DFT results

Crystal; Symmetry; Theory; Result
Na2CdSnS4; I-4; r2SCAN+rVV10; "hole mass (in the ab plane) 1.5 m_e; hole mass (along c) 0.60 m_e"
InGaAl2S4; I422; TASK; calculated excess of the least direct gap over the band gap in TASK 0.01 eV